Simulation summary

Sr2CaH6 (Pnma) / r2SCAN meta-GGA / theoretical band gap 3.57 eV
HfSnO₄ (hafnium tin oxide) (Pnc2) / HSE06 hybrid DFT / theoretical band gap 4.79 eV